Formula; Symmetry; Case; Method; Remark; Result; measured
ZnCoZr3; C2/m, monoclinic; -; DFT (r2SCAN); -; net moment 0.00 μB per atom; -
Ga5Au7; P-1, triclinic; -; DFT (r2SCAN); -; "plasma frequency 5.48 eV; rms Fermi velocity 8.69 ×10⁵ m/s; resistivity times mean free path 15.3 ×10⁻¹⁶ Ω m²; lowest plasma frequency 5.11 eV; highest plasma frequency 5.79 eV; resistivity times mean free path along best axis 14.2 ×10⁻¹⁶ Ω m²"; -
Cu3Au-type Pd3Mn; -; -; DFT (r2SCAN); -; "quadrupole coupling size (Pd) 39.8 MHz; highest NQR line (Pd) 11.8 MHz"; -
Rb3LiZn2F9; P-3m1; -; DFT (r2SCAN); -; "resistivity times mean free path along worst axis 234 ×10⁻¹⁶ Ω m²; spin polarisation of current -100 %"; -
ZnCdMg2S4; P3m1, trigonal; -; GW (G₀W₀@r2SCAN); -; calculated band gap 3.33 eV; -
CuRbF3; -; (100) film, thickness of about 12 Å, with substitution of the outermost F by H; HSEsol; -; largest spin moment on one atom 0.829 μB; -
AlGaTe3; Cc, monoclinic; tellurium-on-aluminum antisite defect (TeAl); r2SCAN+rVV10 with HSE06 band edges; further charges may be stable; "transition level above valence band (0/-1) 0.64 eV; transition level below conduction band (0/-1) 0.76 eV; transition level above valence band (-1/-3) 1.36 eV; transition level below conduction band (-1/-3) 0.05 eV"; -
Sn3Sc4La2O2; I4/mmm, tetragonal; -; DFT (r2SCAN); -; energy of formation -1.71 eV per atom; -
fluorite CaF2(111) on hexagonal Ti(0001); -; -; r2SCAN+rVV10; this method missed its lab check; "static permittivity of the film's bulk crystal along the normal 7.05; electronic permittivity of the film's bulk crystal along the normal 2.20"; -
TbFe3B4O12; P3_121, trigonal; -; r2SCAN+U; -; distance to the next valence band of its spin 0.00 eV; -
Ag10Pd2Ca; Fmmm, orthorhombic; -; DFT (r2SCAN); -; energy of formation -0.11 eV per atom; -
Au2Mn; I4/mmm, tetragonal; -; DFT (r2SCAN); -; "rms displacement along one axis at 298 K (Mn) 0.093 Å; rms displacement along one axis at 298 K (Au) 0.098 Å"; -
lithium niobate-type TiMgO3; -; ε_biax = +2% in the (0001) plane, all other strains zero; DD-RSH-CAM; -; calculated band gap 6.61 eV; unstrained TiMgO3 (geikielite, R-3): band gap = 3.7 eV
ZnAg3K3F8; R-3m, rhombohedral; -; DFT (r2SCAN); -; r2SCAN gap without the coupling 2.42 eV; -
Ti4Ge7TcF32; P1, triclinic; -; r2SCAN+U+rVV10; -; "density 3.85 g/cm³; energy above competing phases 49 meV/atom"; -
GdNaCl4; P-1, triclinic; -; r2SCAN+rVV10 and HSE06; -; static permittivity 7.4; -
PdNb2; I4/mcm, tetragonal; -; LDA (VWN); -; density of states within about 0.2 eV of the Fermi level 1.138 states/eV per atom; -
Cd2SSe; P6_3mc, hexagonal; -; DFT (PBEsol); -; energy of formation -0.60 eV per atom; -
AgBS2; C2/c, monoclinic; -; r2SCAN+rVV10; -; "shear modulus 18.9 GPa; Young's modulus 48.4 GPa; Poisson ratio 0.28; density 4.12 g/cm³; hydrostatic bulk modulus 18.1 GPa; universal anisotropy index 6.8"; -
Al6Cu6Hf; Immm, orthorhombic; -; DFT (r2SCAN); -; "shear modulus 86.7 GPa; Young's modulus 215 GPa; Poisson ratio 0.24; density 6.71 g/cm³; hydrostatic bulk modulus 138 GPa; universal anisotropy index 0.13"; -
AgF2; Pbcn; -; r2SCAN+rVV10; -; "field gradient Vzz (Ag) -15.0 ×10²¹ V/m²; field gradient's asymmetry (Ag) 0.18"; -
BaCaMgSb2; Cmc21; -; HSE06 + SOC; -; "undoped conductivity over relaxation time (c, 300 K) 5.6e-06 ×10¹⁸ per Ω m s; undoped conductivity over relaxation time (c, 600 K) 0.0070 ×10¹⁸ per Ω m s; undoped conductivity over relaxation time (c, 900 K) 0.094 ×10¹⁸ per Ω m s"; -
NH4Al(CO3)(OH)2; Pnma, orthorhombic; -; DFT (r2SCAN); -; r2SCAN gap without the coupling 6.09 eV; -
Al2VTe4; P-3m1; double counting: fixed, bands: r2scan, kelvin: 600; r2SCAN+DMFT at 600 K with a fixed double counting, paramagnetic; -; "paramagnet's gap by DMFT 1.8 eV; lasting local moment by DMFT 3.03 μB; instantaneous local moment by DMFT 3.171 μB"; -
Zn3Pd4CaSr2; P-4m2, tetragonal; -; DFT (r2SCAN); -; "colour CIELAB (L*) 81; colour CIELAB (a*) -1; colour CIELAB (b*) 11; colour CIELAB (C*) 11"; -
EuBaSiS4; P2_1/m, monoclinic; -; r2SCAN+rVV10; -; site moments (Eu) 6.85 μB; -
Pt2NbTaSe6Te2; P3m1, trigonal; 1:1 superlattice; r2SCAN+D3(BJ); -; density of states within about 0.4 eV of the Fermi level 0.335 states/eV per atom; -
Sr6CuC2N7; P2_1/c, monoclinic; -; DFT (r2SCAN); -; "shear modulus 28.7 GPa; Young's modulus 74.7 GPa; Poisson ratio 0.30; density 4.24 g/cm³; hydrostatic bulk modulus 62.6 GPa; universal anisotropy index 0.33"; -
hexagonal BeO(11-20) on rhombohedral BaTiF6(11-20); -; -; r2SCAN+rVV10; -; "work of separation 0.428 J/m²; shortest distance across 1.65 Å; interface dipole 0.711 eV"; -
La2TiWO7Cl2; P42/m; -; DFT (r2SCAN); -; volume 16.5 Å³ per atom; -
MoTeO6; R-3, rhombohedral; terbium replacing molybdenum (TbMo); r2SCAN with HSE06 band edges; -; emission width at 300 K (electron capture at charge -2) 0.43 eV; -
RhCuO2; P6_3/mmc, hexagonal; temperature: 300, grain: 1000; Boltzmann equation in PET-MAD, on a structure that the potential relaxed and DFT didn't; -; "share of the lattice thermal conductivity that is tunnelling between modes at 300 K by the Boltzmann equation in a learned potential 0.00 %; share of the heat-carrying phonons' scattering that is by four-phonon collisions at 300 K by the Boltzmann equation in a learned potential 15.0 %; free path beyond which half of the heat is carried at 300 K by the Boltzmann equation in a learned potential 128.0 nm; lattice thermal conductivity along a at 300 K by the Boltzmann equation in a learned potential 66.99 W/(m K); lattice thermal conductivity along b at 300 K by the Boltzmann equation in a learned potential 66.99 W/(m K); lattice thermal conductivity along c at 300 K by the Boltzmann equation in a learned potential 54.97 W/(m K)"; -